Simulation summary

Y7Al in Fm-3m, No. 225 | r2SCAN | Bader volume averaged over Y sites 27.4 Å³ | Bader volume averaged over Al sites 45.6 Å³
Fe7(AsO4)6 in P-1 | r2SCAN+U | antiferromagnetic-to-paramagnetic transition temperature 56 K | mean-field ordering temperature 93 K | Curie-Weiss temperature θ_CW -115 K | energy width of the spin-wave spectrum 13 meV | maximum magnon propagation speed 4.0 km s⁻¹ | slowest spin-wave velocity v_sw 1.5 km s⁻¹
Zr5Zn in P-62m | PET-OMAD-S (machine-learned potential) | minimum optical phonon frequency ω_min at the Γ point (imaginary modes negative) 82.76 cm^-1
Ca3BiN(110)/tetragonal BaTiO3(110) stack | r2SCAN+rVV10 | shortest interfacial contact distance 2.22 Å
AuInGa in P4/nmm, No. 129 | r2SCAN | Ga quadrupolar coupling constant C_Q (absolute value) 1.14 MHz | Ga NQR frequency ν_NQR (highest line) 0.572 MHz
Cu2MgTiS4 in I-42m, No. 121, nickel-for-magnesium substitution (NiMg) | r2SCAN with HSE06 band edges | no-phonon line energy for hole trapping by the defect in charge state -1 1.26 eV | d_FC (hole capture, initial charge state -1) 0.14 eV | mean phonon energy ħω for hole capture at q = -1 34 meV | E_em (radiative h⁺ capture, initial charge -1) 1.12 eV
K6MnS4 in P6_3mc, No. 186 | r2SCAN+rVV10 shifted to the HSE06 gap | RI at 589 nm (polarization ⊥ c) 1.95 | index of refraction along c at a wavelength of 589 nm 1.93
Ni6GaGe in P4/mmm, No. 123 | r2SCAN | compression modulus 209 GPa